First-principles data

Crystal & Symmetry & Functional & Remark & Result \\
\hline
monoclinic C$_2$H$_6$N$_4$O$_2$ & No. 14 & r2SCAN+D3(BJ) & - & cell volume 227.9 Å³; number of formula units Z 2 \\
NiFeS2 & P-4m2 & r2SCAN+rVV10 & doubtful & cell volume (Z = 1) 68.58 Å³ \\
hexagonal Pd$_2$Hf & No. 191 & PET-OMat-S (machine-learned potential) & - & cell volume (3 atoms) 51.66 Å³ \\
monoclinic Ga$_3$InSe$_4$ & No. 10 & rVV10 & - & cell volume 432.6 Å³; number of atoms in the cell 16 \\
tetragonal HgMgS$_2$ & No. 115 & r2SCAN+rVV10 & - & cell volume 95.80 Å³; number of formula units Z 1 \\
tetragonal Be$_6$P$_3$N & No. 119 & r2SCAN & - & cell volume 486.8 Å³; number of atoms in the cell 40 \\
hexagonal SrSi$_2$ & No. 194 & PBEsol & - & cell volume 133.4 Å³; number of atoms in the cell 6 \\
TiK4O4 & P-1 & MACE-MPA-0 (machine-learned potential) & - & cell volume 352.9 Å³; number of atoms in the cell 18 \\
cubic SnNiCuPd & No. 216 & PBEsol & - & cell volume (16 atoms) 226.7 Å³ \\
Bi3AsS2Te4 & R3m & r2SCAN+D3(BJ) & - & cell volume (hexagonal axes) 893.9 Å³; number of formula units Z 3 \\
HfTaC & R3m & r2SCAN & - & cell volume (hexagonal axes, 9 atoms) 135.0 Å³; volume per atom 15.00 Å³ \\
cubic Ir$_3$Ru & No. 221 & r2SCAN & - & cell volume 56.08 Å³; number of formula units Z 1; volume per atom 14.02 Å³ \\
Ac1 Na1 Se3 Sr2 Te1 & Pm, #6 & LDA & - & cell volume 241.1 Å³; number of atoms in the cell 8 \\
CoAl7 & Fm-3m & r2SCAN & - & cell volume 468.6 Å³; number of atoms in the cell 32 \\
monoclinic CO$_2$ & No. 9 & SevenNet-l3i5 (machine-learned potential) & - & cell volume (Z = 8) 196.5 Å³ \\
rhombohedral MoW & No. 166 & CHGNet 0.3.0 (machine-learned potential) & doubtful: it relaxed to a cell whose proportions differ from the given one's by over 8% & cell volume (hexagonal axes) 98.33 Å³; number of formula units Z 3 \\
tetragonal ZnCdMg$_2$O$_4$ & No. 115 & r2SCAN & - & cell volume (8 atoms) 102.5 Å³; volume per atom 12.81 Å³ \\
rhombohedral Pb$_2$CaTeO$_6$ & No. 148 & r2SCAN+rVV10 & - & cell volume (hexagonal axes) 424.8 Å³; number of atoms in the cell 30 \\
rhombohedral YOCl & - & rev-vdW-DF2 & - & cell volume (hexagonal axes, 18 atoms) 346.3 Å³ \\
tetragonal GaRhIrTi & No. 119 & r2SCAN & - & cell volume 113.4 Å³; number of atoms in the cell 8 \\
Ti2TaFe & P4/mmm & PET-OMat-S (machine-learned potential) & - & cell volume 61.17 Å³; number of formula units Z 1; volume per atom 15.29 Å³ \\
trigonal Ru$_2$Nb$_4$CN & No. 164 & r2SCAN & - & cell volume (8 atoms) 110.0 Å³; volume per atom 13.74 Å³ \\
tetragonal SnZn$_4$Au$_3$Ba$_2$ & No. 115 & r2SCAN & - & cell volume 232.3 Å³; number of formula units Z 1 \\
monoclinic CoZnP$_2$O$_7$ & No. 5 & r2SCAN+U & - & cell volume 237.4 Å³; number of atoms in the cell 22 \\